Computed values

WC-type molybdenum monocarbide (+1.5% strain along the [11-20] axis, no transverse cell relaxation) was studied in PBE, where its DOS near EF (about ±0.2 eV) equals 0.219 states/eV per atom, its average Fermi velocity equals 5.493 10⁵ m/s, its intraband plasma frequency ωp (isotropic average) equals 4.128 eV, its direction-averaged resistivity scaling figure of merit (ρ0λ) equals 16.67 10⁻¹⁶ Ω m², its ΔE vs. the undeformed cell equals 4.384 meV atom⁻¹ and its uniaxial stress (tension positive) equals 8.834 GPa.